{"formula": "LaMg4Ag", "sg": "Pmma", "xc": "DFT-r2SCAN", "computed bandgap [eV]": 0.00}